Within r2SCAN+rVV10, Na2SbAsO6 [No. 146] is found to have a unit cell volume (hexagonal axes) of 354.3 Å³ and a number of formula units Z of 3.
Within PET-OMat-S (machine-learned potential), Zr2FeGaC [No. 123] (remark: not the ground state) is found to have a unit cell volume (5 atoms) of 78.48 Å³.
La3CSb [No. 194] was studied in DFT (PBEsol), where its unit cell volume (10 atoms) equals 258.6 Å³.
Fe [No. 225] was studied in SCAN (remark: doubtful), where its unit cell volume (4 atoms) equals 39.34 Å³ and its volume per atom equals 9.834 Å³.
Within DFT-LDA, RhPt [No. 221] is found to have a unit cell volume of 28.64 Å³ and a number of atoms in the cell of 2.
Within r2SCAN+rVV10, Be [No. 194] is found to have a unit cell volume of 15.83 Å³ and a number of atoms in the cell of 2.
Mg3Y2Co2 [No. 65] was studied in DFT (PBEsol), where its unit cell volume (Z = 2) equals 293.7 Å³.
Within DFT (PBEsol), Rh3Ga [No. 225] is found to have a unit cell volume of 221.3 Å³ and a number of formula units Z of 4.
FrLi3S2 [No. 164] was studied in DFT (PBEsol), where its unit cell volume (6 atoms) equals 191.9 Å³.
Within r2SCAN+rVV10, Rb3Li3Sb2 [R-3m] is found to have a unit cell volume (hexagonal axes) of 855.6 Å³ and a number of atoms in the cell of 24.
Hf2TiZr6Ag3 [No. 65] was studied in SevenNet-l3i5 (machine-learned potential), where its unit cell volume (24 atoms) equals 507.5 Å³.
Within MACE-MPA-0 (machine-learned potential), Mg4Pt2GaGe [No. 187] is found to have a unit cell volume of 143.2 Å³ and a number of formula units Z of 1.
SrPbCu2O2Te2 [P3m1] was studied in optPBE-vdW, where its unit cell volume equals 185.9 Å³ and its number of atoms in the cell equals 8.
Within DFT (PBE), MgCdCa2O4 [No. 156] is found to have a unit cell volume of 246.5 Å³, a number of formula units Z of 2 and a volume per atom of 15.40 Å³.
Within PET-OMat-S (machine-learned potential), NdAlSi [No. 109] is found to have a unit cell volume (Z = 4) of 261.0 Å³ and a volume per atom of 21.75 Å³.
Within r2SCANh+SOC, LiGeNO [No. 59] is found to have a unit cell volume (8 atoms) of 68.45 Å³ and a volume per atom of 8.556 Å³.
Ta4Hf5 [P-3m1] was studied in SevenNet-0 (machine-learned potential), where its unit cell volume (Z = 1) equals 181.6 Å³.
Within DFT (r2SCAN), Y2ScZrO5N [No. 1] is found to have a unit cell volume (Z = 1) of 132.3 Å³ and a volume per atom of 13.23 Å³.
In5PAs3Sb [No. 160] was studied in DFT (PBEsol), where its unit cell volume (hexagonal axes) equals 867.0 Å³ and its number of formula units Z equals 3.
WMo3SSe7 [No. 6] was studied in r2SCAN+D3(BJ), where its unit cell volume equals 242.1 Å³ and its number of atoms in the cell equals 12.
Within DFT (PBEsol), MgPd2Cd2 [No. 139] is found to have a unit cell volume of 169.1 Å³ and a number of formula units Z of 2.
Within revPBE, rock-salt MnO is found to have a unit cell volume of 89.60 Å³ and a number of formula units Z of 4.
Within HSE03, AgTaNbMo3 [Cmm2] is found to have a unit cell volume (Z = 2) of 197.8 Å³.
LiCoSn4 [No. 140] was studied in DFT (r2SCAN), where its unit cell volume equals 481.4 Å³ and its number of atoms in the cell equals 24.
CdPbS2 [R3m] was studied in AM05+U, where its unit cell volume (hexagonal axes) equals 706.5 Å³ and its number of atoms in the cell equals 24.
Within PET-OMat-S (machine-learned potential), CdAl2GeSbAs3 [No. 8] is found to have a unit cell volume (16 atoms) of 421.7 Å³ and a volume per atom of 26.36 Å³.
Within WC, LiZn4PBi2 [P4/mmm] is found to have a unit cell volume of 209.8 Å³ and a number of formula units Z of 1.
Within CHGNet 0.3.0 (machine-learned potential), CuTlSe2 [I-42d] is found to have a unit cell volume of 420.0 Å³, a number of atoms in the cell of 16 and a volume per atom of 26.25 Å³.
LuCu2Ge2 [I4/mmm] was studied in DFT (r2SCAN), where its unit cell volume equals 161.7 Å³ and its number of formula units Z equals 2.
Within DFT (r2SCAN), SnGe [F-43m] is found to have a unit cell volume of 230.3 Å³, a number of atoms in the cell of 8 and a volume per atom of 28.79 Å³.
Within r2SCAN+rVV10, NbAg4S2 [No. 150] is found to have a unit cell volume (Z = 3) of 366.7 Å³.
Within DFT (r2SCAN), Al2Pt [No. 139] is found to have a unit cell volume of 89.79 Å³ and a number of atoms in the cell of 6.